DFT results

According to r²SCAN, BaNi<sub>12</sub>B<sub>6</sub> (space group #166) has a constant-volume heat capacity at 50 K of 55 J/(mol K), a constant-volume heat capacity at 100 K of 180 J/(mol K), a constant-volume heat capacity at 200 K of 325 J/(mol K), a constant-volume heat capacity at 298 K of 390 J/(mol K), a constant-volume heat capacity at 600 K of 448 J/(mol K) and a constant-volume heat capacity at 1000 K of 466 J/(mol K).

According to r²SCAN, CuMn<sub>3</sub>Sn<sub>2</sub>S<sub>8</sub> (space group #160) has a constant-volume heat capacity at 50 K of 85 J/(mol K), a constant-volume heat capacity at 100 K of 199 J/(mol K), a constant-volume heat capacity at 200 K of 294 J/(mol K), a constant-volume heat capacity at 298 K of 322 J/(mol K), a constant-volume heat capacity at 600 K of 342 J/(mol K) and a constant-volume heat capacity at 1000 K of 347 J/(mol K).

At the r²SCAN level, CaBiRuO<sub>6</sub> (space group #163) shows a constant-volume heat capacity at 50 K of 27.9 J/(mol K), a constant-volume heat capacity at 100 K of 71.1 J/(mol K), a constant-volume heat capacity at 200 K of 138.6 J/(mol K), a constant-volume heat capacity at 298 K of 174.6 J/(mol K), a constant-volume heat capacity at 600 K of 209.7 J/(mol K) and a constant-volume heat capacity at 1000 K of 218.7 J/(mol K).

According to r²SCAN, BaB<sub>2</sub>S<sub>4</sub> (space group #14) has a constant-volume heat capacity at 50 K of 30.8 J/(mol K), a constant-volume heat capacity at 100 K of 65.1 J/(mol K), a constant-volume heat capacity at 200 K of 109.9 J/(mol K), a constant-volume heat capacity at 298 K of 135.1 J/(mol K), a constant-volume heat capacity at 600 K of 161.7 J/(mol K) and a constant-volume heat capacity at 1000 K of 170.1 J/(mol K).

According to r²SCAN, Cs<sub>3</sub>(B<sub>12</sub>H<sub>12</sub>)Br (space group #166) has a constant-volume heat capacity at 50 K of 106 J/(mol K), a constant-volume heat capacity at 100 K of 137 J/(mol K), a constant-volume heat capacity at 200 K of 202 J/(mol K), a constant-volume heat capacity at 298 K of 297 J/(mol K), a constant-volume heat capacity at 600 K of 484 J/(mol K) and a constant-volume heat capacity at 1000 K of 585 J/(mol K).

According to r²SCAN, Ti<sub>2</sub>Ru<sub>3</sub>Sb<sub>2</sub> (space group #160) has a constant-volume heat capacity at 50 K of 32.2 J/(mol K), a constant-volume heat capacity at 100 K of 96.6 J/(mol K), a constant-volume heat capacity at 200 K of 147.7 J/(mol K), a constant-volume heat capacity at 298 K of 161.7 J/(mol K), a constant-volume heat capacity at 600 K of 171.5 J/(mol K) and a constant-volume heat capacity at 1000 K of 173.6 J/(mol K).

At the r²SCAN level, CsPb (space group #142) shows a constant-volume heat capacity at 50 K of 40.4 J/(mol K), a constant-volume heat capacity at 100 K of 47.0 J/(mol K), a constant-volume heat capacity at 200 K of 49.2 J/(mol K), a constant-volume heat capacity at 298 K of 49.6 J/(mol K), a constant-volume heat capacity at 600 K of 49.8 J/(mol K) and a constant-volume heat capacity at 1000 K of 49.8 J/(mol K).

At the r²SCAN level, KScHBP<sub>2</sub>O<sub>9</sub> (space group #2) shows a constant-volume heat capacity at 50 K of 34 J/(mol K), a constant-volume heat capacity at 100 K of 90 J/(mol K), a constant-volume heat capacity at 200 K of 172 J/(mol K), a constant-volume heat capacity at 298 K of 226 J/(mol K), a constant-volume heat capacity at 600 K of 309 J/(mol K) and a constant-volume heat capacity at 1000 K of 344 J/(mol K).

At the r²SCAN level, CsCl-type PrHg shows a constant-volume heat capacity at 50 K of 36.4 J/(mol K), a constant-volume heat capacity at 100 K of 45.6 J/(mol K), a constant-volume heat capacity at 200 K of 48.8 J/(mol K), a constant-volume heat capacity at 298 K of 49.4 J/(mol K), a constant-volume heat capacity at 600 K of 49.8 J/(mol K) and a constant-volume heat capacity at 1000 K of 49.8 J/(mol K).

At the r²SCAN level, melilite-type Sr<sub>2</sub>MgSi<sub>2</sub>O<sub>7</sub> shows a constant-volume heat capacity at 50 K of 36 J/(mol K), a constant-volume heat capacity at 100 K of 92 J/(mol K), a constant-volume heat capacity at 200 K of 166 J/(mol K), a constant-volume heat capacity at 298 K of 209 J/(mol K), a constant-volume heat capacity at 600 K of 266 J/(mol K) and a constant-volume heat capacity at 1000 K of 286 J/(mol K).

According to r2SCAN+U, V<sub>4</sub>O<sub>7</sub>F<sub>5</sub> (space group #1) has a constant-volume heat capacity at 50 K of 38 J/(mol K), a constant-volume heat capacity at 100 K of 122 J/(mol K), a constant-volume heat capacity at 200 K of 238 J/(mol K), a constant-volume heat capacity at 298 K of 298 J/(mol K), a constant-volume heat capacity at 600 K of 365 J/(mol K) and a constant-volume heat capacity at 1000 K of 386 J/(mol K).

According to r²SCAN, NaFeAs (space group #129) has a constant-volume heat capacity at 50 K of 18.9 J/(mol K), a constant-volume heat capacity at 100 K of 47.1 J/(mol K), a constant-volume heat capacity at 200 K of 65.7 J/(mol K), a constant-volume heat capacity at 298 K of 70.5 J/(mol K), a constant-volume heat capacity at 600 K of 73.8 J/(mol K) and a constant-volume heat capacity at 1000 K of 74.4 J/(mol K).

According to r²SCAN, Sr4ZrN4 (space group P-1) has a constant-volume heat capacity at 50 K of 48.6 J/(mol K), a constant-volume heat capacity at 100 K of 108.9 J/(mol K), a constant-volume heat capacity at 200 K of 169.2 J/(mol K), a constant-volume heat capacity at 298 K of 193.5 J/(mol K), a constant-volume heat capacity at 600 K of 215.1 J/(mol K) and a constant-volume heat capacity at 1000 K of 221.4 J/(mol K).

At the r2SCAN+rVV10 level, Cs2SnSe3 (space group C2/m) shows a constant-volume heat capacity at 50 K of 90.6 J/(mol K), a constant-volume heat capacity at 100 K of 122.4 J/(mol K), a constant-volume heat capacity at 200 K of 141.0 J/(mol K), a constant-volume heat capacity at 298 K of 145.2 J/(mol K), a constant-volume heat capacity at 600 K of 148.8 J/(mol K) and a constant-volume heat capacity at 1000 K of 149.4 J/(mol K).

According to r2SCAN+rVV10, Cs<sub>3</sub>RhO<sub>3</sub> (space group #63) has a constant-volume heat capacity at 50 K of 76.3 J/(mol K), a constant-volume heat capacity at 100 K of 114.8 J/(mol K), a constant-volume heat capacity at 200 K of 142.1 J/(mol K), a constant-volume heat capacity at 298 K of 154.7 J/(mol K), a constant-volume heat capacity at 600 K of 168.0 J/(mol K) and a constant-volume heat capacity at 1000 K of 172.2 J/(mol K).

At the r²SCAN level, EuIrSi<sub>3</sub> (space group #107) shows a constant-volume heat capacity at 50 K of 29.5 J/(mol K), a constant-volume heat capacity at 100 K of 65.5 J/(mol K), a constant-volume heat capacity at 200 K of 100.5 J/(mol K), a constant-volume heat capacity at 298 K of 112.0 J/(mol K), a constant-volume heat capacity at 600 K of 121.5 J/(mol K) and a constant-volume heat capacity at 1000 K of 123.5 J/(mol K).

At the r²SCAN level, perovskite LiEuH<sub>3</sub> shows a constant-volume heat capacity at 50 K of 16.0 J/(mol K), a constant-volume heat capacity at 100 K of 26.5 J/(mol K), a constant-volume heat capacity at 200 K of 48.5 J/(mol K), a constant-volume heat capacity at 298 K of 68.5 J/(mol K), a constant-volume heat capacity at 600 K of 101.5 J/(mol K) and a constant-volume heat capacity at 1000 K of 115.0 J/(mol K).

At the r²SCAN level, YSb<sub>5</sub>O<sub>12</sub> (space group #166) shows a constant-volume heat capacity at 50 K of 61 J/(mol K), a constant-volume heat capacity at 100 K of 148 J/(mol K), a constant-volume heat capacity at 200 K of 270 J/(mol K), a constant-volume heat capacity at 298 K of 338 J/(mol K), a constant-volume heat capacity at 600 K of 414 J/(mol K) and a constant-volume heat capacity at 1000 K of 436 J/(mol K).

At the r²SCAN level, Ca<sub>3</sub>MgSn<sub>2</sub> (space group #72) shows a constant-volume heat capacity at 50 K of 57.6 J/(mol K), a constant-volume heat capacity at 100 K of 108.6 J/(mol K), a constant-volume heat capacity at 200 K of 136.8 J/(mol K), a constant-volume heat capacity at 298 K of 143.4 J/(mol K), a constant-volume heat capacity at 600 K of 148.2 J/(mol K) and a constant-volume heat capacity at 1000 K of 149.4 J/(mol K).

At the r²SCAN level, BaSn(BO3)2 (space group R-3) shows a constant-volume heat capacity at 50 K of 33 J/(mol K), a constant-volume heat capacity at 100 K of 74 J/(mol K), a constant-volume heat capacity at 200 K of 128 J/(mol K), a constant-volume heat capacity at 298 K of 161 J/(mol K), a constant-volume heat capacity at 600 K of 212 J/(mol K) and a constant-volume heat capacity at 1000 K of 234 J/(mol K).

At the r²SCAN level, BaBeF<sub>4</sub> (space group #62) shows a constant-volume heat capacity at 50 K of 32.4 J/(mol K), a constant-volume heat capacity at 100 K of 65.4 J/(mol K), a constant-volume heat capacity at 200 K of 99.6 J/(mol K), a constant-volume heat capacity at 298 K of 117.6 J/(mol K), a constant-volume heat capacity at 600 K of 138.6 J/(mol K) and a constant-volume heat capacity at 1000 K of 145.2 J/(mol K).

According to r²SCAN, Hf(P2S6)2 (space group I41/a) has a constant-volume heat capacity at 50 K of 94 J/(mol K), a constant-volume heat capacity at 100 K of 192 J/(mol K), a constant-volume heat capacity at 200 K of 303 J/(mol K), a constant-volume heat capacity at 298 K of 354 J/(mol K), a constant-volume heat capacity at 600 K of 403 J/(mol K) and a constant-volume heat capacity at 1000 K of 416 J/(mol K).

At the r²SCAN level, Gd<sub>2</sub>O<sub>2</sub>Te (space group #139) shows a constant-volume heat capacity at 50 K of 37.5 J/(mol K), a constant-volume heat capacity at 100 K of 66.0 J/(mol K), a constant-volume heat capacity at 200 K of 95.5 J/(mol K), a constant-volume heat capacity at 298 K of 108.5 J/(mol K), a constant-volume heat capacity at 600 K of 120.0 J/(mol K) and a constant-volume heat capacity at 1000 K of 123.0 J/(mol K).

According to r2SCAN+rVV10, MnPS<sub>4</sub> (space group #12) has a constant-volume heat capacity at 50 K of 13.8 J/(mol K), a constant-volume heat capacity at 100 K of 54.0 J/(mol K), a constant-volume heat capacity at 200 K of 109.2 J/(mol K), a constant-volume heat capacity at 298 K of 129.0 J/(mol K), a constant-volume heat capacity at 600 K of 144.0 J/(mol K) and a constant-volume heat capacity at 1000 K of 147.6 J/(mol K).

According to r²SCAN, Ti<sub>6</sub>CO<sub>2</sub> (space group #162) has a constant-volume heat capacity at 50 K of 18.0 J/(mol K), a constant-volume heat capacity at 100 K of 74.7 J/(mol K), a constant-volume heat capacity at 200 K of 148.5 J/(mol K), a constant-volume heat capacity at 298 K of 181.8 J/(mol K), a constant-volume heat capacity at 600 K of 212.4 J/(mol K) and a constant-volume heat capacity at 1000 K of 219.6 J/(mol K).

At the r2SCAN+U level, CaMn<sub>2</sub>O<sub>4</sub> (space group #57) shows a constant-volume heat capacity at 50 K of 13.3 J/(mol K), a constant-volume heat capacity at 100 K of 49.0 J/(mol K), a constant-volume heat capacity at 200 K of 105.7 J/(mol K), a constant-volume heat capacity at 298 K of 134.4 J/(mol K), a constant-volume heat capacity at 600 K of 162.4 J/(mol K) and a constant-volume heat capacity at 1000 K of 170.1 J/(mol K).

At the r²SCAN level, ordered TiGe<sub>0.5</sub>Si<sub>1.5</sub> (space group #20) shows a constant-volume heat capacity at 50 K of 6.9 J/(mol K), a constant-volume heat capacity at 100 K of 29.7 J/(mol K), a constant-volume heat capacity at 200 K of 56.4 J/(mol K), a constant-volume heat capacity at 298 K of 65.4 J/(mol K), a constant-volume heat capacity at 600 K of 72.3 J/(mol K) and a constant-volume heat capacity at 1000 K of 73.8 J/(mol K).

According to r2SCAN+U, Ni<sub>5</sub>O<sub>6</sub> (space group #12) has a constant-volume heat capacity at 50 K of 16 J/(mol K), a constant-volume heat capacity at 100 K of 72 J/(mol K), a constant-volume heat capacity at 200 K of 165 J/(mol K), a constant-volume heat capacity at 298 K of 212 J/(mol K), a constant-volume heat capacity at 600 K of 256 J/(mol K) and a constant-volume heat capacity at 1000 K of 267 J/(mol K).

According to r2SCAN+U, ZnCoTi(PO<sub>4</sub>)<sub>3</sub> (space group #161) has a constant-volume heat capacity at 50 K of 45 J/(mol K), a constant-volume heat capacity at 100 K of 119 J/(mol K), a constant-volume heat capacity at 200 K of 229 J/(mol K), a constant-volume heat capacity at 298 K of 295 J/(mol K), a constant-volume heat capacity at 600 K of 389 J/(mol K) and a constant-volume heat capacity at 1000 K of 425 J/(mol K).

According to r²SCAN, Mg<sub>6</sub>ZrO<sub>8</sub> (space group #225) has a constant-volume heat capacity at 50 K of 16 J/(mol K), a constant-volume heat capacity at 100 K of 84 J/(mol K), a constant-volume heat capacity at 200 K of 218 J/(mol K), a constant-volume heat capacity at 298 K of 285 J/(mol K), a constant-volume heat capacity at 600 K of 348 J/(mol K) and a constant-volume heat capacity at 1000 K of 364 J/(mol K).

According to r2SCAN+rVV10, ordered MgTe<sub>0.75</sub>S<sub>0.25</sub> (space group #25) has a constant-volume heat capacity at 50 K of 16.0 J/(mol K), a constant-volume heat capacity at 100 K of 29.6 J/(mol K), a constant-volume heat capacity at 200 K of 42.2 J/(mol K), a constant-volume heat capacity at 298 K of 46.2 J/(mol K), a constant-volume heat capacity at 600 K of 49.0 J/(mol K) and a constant-volume heat capacity at 1000 K of 49.6 J/(mol K).

According to r2SCAN+U, Sr<sub>2</sub>MnGe<sub>2</sub>O<sub>7</sub> melilite has a constant-volume heat capacity at 50 K of 58 J/(mol K), a constant-volume heat capacity at 100 K of 121 J/(mol K), a constant-volume heat capacity at 200 K of 193 J/(mol K), a constant-volume heat capacity at 298 K of 233 J/(mol K), a constant-volume heat capacity at 600 K of 277 J/(mol K) and a constant-volume heat capacity at 1000 K of 290 J/(mol K).